[r2SCAN+rVV10] cubic CeO2(110)/rhombohedral Sr3V2O8(01-12) interface: work of interfacial separation = 1.29 J/m2, shortest nearest-neighbor distance across the interface = 2.29 angstrom, potential step due to the interface dipole = -0.235 eV
[r2SCAN+rVV10] Pm-3m YPt3(110) on F-43m AlAs(110) (remark: this method failed a lab check: work of separation): work of interfacial separation = 3.11 J/m2
[r2SCAN+rVV10] I-42m Cu2CdGeSe4(001) on P-4m2 AlGaAs2(001) [zincblende (100)]: work of interfacial separation = 1.20 J/m2, shortest nearest-neighbor distance across the interface = 2.33 angstrom, potential step due to the interface dipole = -0.72 eV
[r2SCAN+rVV10] cubic Ti3AlN(100)/rhombohedral TlBiS2(0001) interface, fit 2 (remark: this method failed a lab check: work of separation): work of interfacial separation = 0.671 J/m2
[r2SCAN+rVV10] hexagonal MgB2(10-11)/cubic Ir2P(100) interface: work of interfacial separation = 5.03 J/m2, shortest nearest-neighbor distance across the interface = 2.00 angstrom, ΔΦ (MgB2 relative to Ir2P) = -1.53 eV
[r2SCAN+rVV10] P-4m2 InGaAs2(100) [zincblende (110)] on R-3m RbHoSe2(10-14): work of interfacial separation = 0.563 J/m2, shortest nearest-neighbor distance across the interface = 2.75 angstrom, potential step due to the interface dipole = 0.988 eV
[r2SCAN+rVV10] cubic Cu(110)/rhombohedral CsGeI3(11-20) interface (remark: this method failed a lab check: work of separation): work of interfacial separation = 0.967 J/m2
[r2SCAN+rVV10] Ba(110) on B-ended VB2(0001) (aluminium diboride structure): work of separation (WoS) = 2.89 J/m2, Wad (capped at 2γ_metal) = 0.80 J/m2, equilibrium contact angle = 0 degrees, interface distance d_int = 2.39 angstrom